Computed values

Ti$_{12}$Sb$_{3}$Te in Pmmm was studied in r²SCAN, where its mass density equals 6.24 g/cc.
Within r2SCAN+U, AcCr(PO$_{4}$)$_{2}$ in P-3 is found to have a phosphorus 3p occupation number per atom of 1.0, an occupied P 3p band center relative to the valence band maximum of -5.66 eV, an oxygen 2p occupation number per atom of 4.9 and an occupied O 2p band center relative to the valence band maximum of -3.35 eV.
In$_{4}$AlGaP$_{2}$As$_{4}$ in Cm (-0.75% biaxial strain in the (001) plane) was studied in PET-MAD-S 1.6+D3(BJ) (machine-learned potential), where its strain energy E$_{s}$ equals 1.235 meV/atom and its ⟨σ$_{∥}$⟩ (tension positive) equals -1.040 GPa.
NaFe(PO$_{4}$)F in Pbcn was studied in r2SCAN+U, where its electron density-of-states effective mass equals 28 mₑ, its N$_{C}$ (300 K) equals 3.8e+21 per cm³, its separation between the lowest conduction band and the next one of the same spin equals 0.00 eV, its m$_{h}$ equals 33 mₑ, its valence-band density-of-states effective mass equals 17 mₑ and its effective DOS N$_{v}$ (T = 300 K) equals 1.8e+21 per cm³.
Within r2SCAN+rVV10, HgCd3Br8 in R-3m is found to have an electron density-of-states effective mass of 0.38 mₑ, a N$_{C}$ (300 K) of 6e+18 per cm³, a spacing of the two lowest CBs of 1.08 eV, a m$_{h}$ of 1.9 mₑ, a valence-band density-of-states effective mass of 4.6 mₑ and an effective DOS N$_{v}$ (T = 300 K) of 2.5e+20 per cm³.
Within r²SCAN, the (101) surface of AgCuHgSnS4 in I-4 (ending in S over Cu and, on the other side, ending in Hg over S) is found to have a mean E$_{surf}$ of 0.47 J m-2 and a mean direction-averaged surface stress (tensile positive) of 0.2 N/m.
Within r2SCAN+rVV10, the cobalt chromium telluride CoCrTe$_{2}$ in P2$_{1}$/c is found to have a shortest Co–Co distance of 2.34 Å, a shortest Co–Te distance of 2.56 Å and a shortest Co–Cr distance of 2.71 Å.
Within HSE, Va$_{\mathrm{Te}}$ in AgGaTeSe in Cc is found to have a (+2/0) transition level above the valence band of 0.45 eV, a (+2/0) transition level below the conduction band of 0.84 eV, a (0/-1) acceptor level above the valence band of 0.92 eV, a (0/-1) acceptor level below the conduction band of 0.37 eV, a (-1/-2) double acceptor level above the valence band of 1.17 eV and a (-1/-2) double acceptor level below the conduction band of 0.13 eV.
Within r2SCAN+rVV10, GeBi$_{2}$SeTe$_{3}$ in R3m is found to have an atomic volume of 31.2 A^3/atom.
ScInCO in P6$_{3}$mc was studied in MS0, where its atomic volume equals 14.0 A^3/atom.
Within PET-OMAD-S (machine-learned potential), HgMg$_{2}$S$_{2}$Te in P3m1 is found to have a lowest Γ-point phonon frequency excluding acoustic modes (imaginary reported as negative) of 14.34 cm^-1.
Within r²SCAN, nine-layer rhombohedral barium ruthenate (remark: has imaginary modes; may be too low, without LO-TO splitting) is found to have a highest phonon frequency ω$_{max}$ of 641 cm^-1.
Within r2SCAN+rVV10, CsTbZnTeSe$_{2}$ in Cmcm (remark: 4f levels left out) is found to have an E$_{hull}$ of 20 meV/atom, a mass density of 5.40 g/cc and an energy of formation including the spin-orbit interaction of -1.521 eV/atom.
Within r²SCAN, the (10-11) surface of zirconium sulfide Zr$_{2}$S in P6$_{3}$/mmc is found to have a WF of 3.90 eV.
HfNbMo$_{14}$ intermetallic in Cmmm was studied in r²SCAN, where its atomic volume equals 16.0 A^3/atom.
Within r²SCAN, the barium magnesium germanide BaMg$_{4}$Ge$_{2}$ in P4$_{2}$/mnm is found to have a barium 5p occupation number per atom of 6.0, a band center ε_5p − E$_{F}$ of occupied Ba states of -13.68 eV, a germanium 4s occupation number per atom of 1.8, a band center ε_4s − E$_{F}$ of occupied Ge states of -8.31 eV, a germanium 4p occupation number per atom of 4.3 and a band center ε_4p − E$_{F}$ of occupied Ge states of -2.17 eV.
As measured, Ga2O3 (C2/m) has a bulk modulus of 185 GPa (β, 298 K, Voigt average of measured single-crystal stiffnesses). Within GGA-PBEsol, β-gallium oxide in C2/m is found to have a B$_{0}$ of 169 GPa.
amorphous Si79B21 oxynitride with 40% N was studied in r2SCAN+rVV10 (remark: a learned potential made the glass), where its longitudinal sound velocity v$_{l}$ equals 7.83 km/s and its transverse elastic wave velocity equals 4.53 km/s.
the lithium uranium hafnium selenide Li$_{2}$UHf$_{2}$Se$_{6}$ in C2/m was studied in r²SCAN, where its average Bader volume of Li equals 4.0 Å³, its average Bader volume of U equals 21.3 Å³, its average Bader volume of Hf equals 13.9 Å³ and its average Bader volume of Se equals 33.2 Å³.
Within PBEsol+SOC, ZrPtCoZn intermetallic in I-4m2 is found to have a mean density of states in a window of roughly ±0.2 eV centred on E$_{F}$ of 0.448 states/eV per atom, a maximum spin magnetic moment on a single atom of 0.989 μB and a largest magnitude of the atomic orbital moment μ$_{L}$ of 0.034 μB.
SrAg$_{3}$Ga intermetallic in I4mm was studied in r²SCAN, where its interband contribution to ε$_{2}$ at 3 eV equals 3.2 and its interband contribution to ε$_{2}$ at 5 eV equals 4.0.
Within GGA-PBEsol, Ag3VSe4 in P-43m is found to have a computed width of the largest electronic gap close to E$_{F}$ of 0.616 eV and a computed energy of the lowest unoccupied state relative to the highest occupied state of 0.616 eV.
Within r2SCAN+rVV10, the potassium bismuth copper bromide KBiCuBr$_{5}$ in C2/c is found to have a mean Bader charge on potassium atoms of 0.86 e, a mean Bader charge on bismuth atoms of 1.49 e, a mean Bader charge on copper atoms of 0.57 e and a mean Bader charge on bromine atoms of -0.59 e.
Pm-3m ZrIr$_{3}$(111) on P2$_{1}$ Te$_{2}$O$_{5}$(001) was studied in r2SCAN+rVV10 with HSE06 band edges (remark: this method failed a lab check: a barrier's change between two metals on one substrate), where its n-type Schottky barrier height equals 0.62 eV and its p-type Schottky barrier height equals 2.71 eV.